Calculated properties

| Compound | Symmetry | System | Method | Calculated minimum direct band gap [eV] | experiment |
|---|---|---|---|---|---|
| tetragonal Na<sub>4</sub>Ag<sub>4</sub>Se<sub>2</sub>TeS | I4mm | ε_[100] = +1.6%, uniaxial | HSE06@PBE | 1.138 | - |
| trigonal MgBeSe<sub>2</sub> | P3m1 | - | DFT-PBEsol | 2.554 | - |
| hexagonal-diamond Ge | P63/mmc | - | DFT-HSE06 | 0.311 | - |
| monoclinic Sn<sub>2</sub>GeSiO<sub>8</sub> | Pm | ε<sub>biax</sub> = +1% in the (001) plane | HSE06@PBE | 2.817 | - |
| HfZrO<sub>4</sub> | P-4m2 | +1.5% (001) biaxial strain, out-of-plane dimension fixed | HSE06@PBE | 6.160 | - |
| perovskite KMgF3 | Pm-3m | +2.4% biaxial strain in the (001) plane | GW (G0W0@PBE) | 11.43 | - |
| Mg3P2 | P-3m1 | - | LAK | 3.017 | Mg3P2 (Ia-3): band gap 1.6 eV (approximate value) |
| AlBNP | P3m1 | +0.8% biaxial strain in the (0001) plane | GW (G0W0@PBE) | 2.357 | - |
| Ga2YN3 | P3m1 | - | GW (G0W0@PBE) | 2.254 | - |
| monoclinic W<sub>2</sub>MoS<sub>3</sub>Se<sub>3</sub> | Cm | sheet, 1 layer thick | PBE+D3(BJ) | 1.713 | - |
| HfZrS<sub>4</sub> | - | sheet, +2.4% uniaxial strain along the shortest lattice vector | HSE06@PBE | 2.307 | - |
| monoclinic Rb<sub>2</sub>Mg<sub>8</sub>YLuSb<sub>8</sub> | C2/m | ε<sub>biax</sub> = -1% in the (001) plane | revPBE | 0.501 | - |